DFT results

Q: What does r²SCAN+rVV10 shifted to the HSE06 gap give for Ba13Sn8Si6P22 in #121?
A: The calculated onset above band gap is 0.29 eV, the onset of direct absorption at 10 per μm is 2.25 eV, the direct absorption at 589 nm is 5.1 per μm and the efficiency of an ideal solar cell 0.5 μm thick by direct absorption is 23.4 %.

Task: estimate the r2SCAN result for TiTaMn2 in P4/mmm.
Answer: field gradient Vzz (Ti) 0.39 ×10²¹ V/m², field gradient's asymmetry (Ti) 0.00, quadrupole coupling size (Ti) 2.35 MHz, highest NQR line (Ti) 0.504 MHz, field gradient Vzz (Ta) -2.80 ×10²¹ V/m² and field gradient's asymmetry (Ta) 0.00

Task: estimate the r2SCAN result for Co3Al4 in #166.
Answer: net magnetic moment 0.4 μB per atom

Task: estimate the r²SCAN+U result for Mg6HgMnO8 in #123 (remark: without scattering by spins).
Answer: lattice thermal conductivity along a at 300 K by the Boltzmann equation in r2SCAN+U 4.30 W/(m K), lattice thermal conductivity along b at 300 K by the Boltzmann equation in r2SCAN+U 4.30 W/(m K), lattice thermal conductivity along c at 300 K by the Boltzmann equation in r2SCAN+U 2.62 W/(m K), lattice thermal conductivity in its best direction at 300 K by the Boltzmann equation in r2SCAN+U 4.30 W/(m K) and mean lattice thermal conductivity with one isotope of each element at 300 K by the Boltzmann equation in r2SCAN+U 3.78 W/(m K)

Task: estimate the r2SCAN result for Pt6InGe in #123.
Answer: states at the Fermi level 0.50 per eV per atom

Q: What does r2SCAN give for Sr8Ga7 in P213?
A: The electrons per atom (filled shells, Ga 4s) is 1.4, the band centre from the Fermi level (filled shells, Ga 4s) is -5.69 eV, the electrons per atom (filled shells, Ga 4p) is 2.9 and the band centre from the Fermi level (filled shells, Ga 4p) is -1.70 eV.

Q: What does r2SCAN give for Ba2Pt4InSn in P-3m1?
A: The width of hyperbolic range is 0.29 eV and the mean interband ε2 from 800 to 2500 nm is 20.

Q: What does r²SCAN+rVV10 give for HgInSbTe (01-18) in #160?
A: The surface energy is 0.4 J/m².

Q: What does r²SCAN+U give for Ti3NbO8 in Cmc21?
A: The electron mass (along c) is 4.3 m_e, the electron mass (along b) is 4.8 m_e and the electron mass (along a) is 8.1 m_e.

Q: What does PBEsol give for MgRh4ZnGa2 in P4/mmm?
A: The density of states within about 0.4 eV of the Fermi level is 0.311 states/eV per atom.

Task: estimate the r²SCAN+rVV10 with HSE06 band edges result for a tantalum-for-thorium substitution in beta-ThCl4 (in the growth that favours it most).
Answer: formation energy with Fermi level at valence band top (charge +1) -0.99 eV, formation energy with Fermi level at valence band top (charge 0) 1.67 eV and formation energy with Fermi level at valence band top (charge -1) 5.30 eV

Q: What does r²SCAN+rVV10 shifted to the HSE06 gap give for Ca3PI3 in #214?
A: The refractive index at long wavelengths is 2.17, the electronic permittivity is 4.72, the refractive index at 589 nm is 2.30, the Abbe number is 11, the onset of direct absorption at 1 per μm is 3.10 eV and the calculated onset above band gap is 0.20 eV.

Q: What does r²SCAN+U give for CoSnF6 (0001) in #148 (top layer a half-occupied layer of Co, then 3 F, from the bulk band edges)?
A: The surface electron affinity is 5.7 eV.

Q: What does r2SCAN give for Sr2Si3O8 in #14?
A: The bulk modulus is 66 GPa.

Task: estimate the r2SCAN result for Sr3SiO5 (101) in #140 (top layer a half-occupied layer of O, then O and Sr, from the bulk band edges).
Answer: surface ionization energy 5.0 eV

Q: What does HSE06 give for Sr2MnSbO6 in I4/m?
A: The sizes of the largest moments within atomic spheres (Mn) is 3.33 μB.